Simulation summary

Q: What does QSGW with the vertex give for ferroelectric LiTaO3 (space group R3c) (on the r2SCAN structure)?
A: The calculated bandgap energy is 6.62 eV.
Experiment gives it a band gap of 4.7 eV.

Q: What does HSEsol give for Cu4MnSe4 (space group I-42m, tetragonal)?
A: The calculated bandgap energy is 0.00 eV.

Q: What does G0W0 with spin-orbit coupling give for AgZn2GaSe4 (space group Cm, monoclinic)?
A: The calculated bandgap energy is 1.06 eV.

Task: estimate the GW (G0W0 from r2SCAN) result for AlSiAs (space group Cm, monoclinic).
Answer: calculated bandgap energy 1.63 eV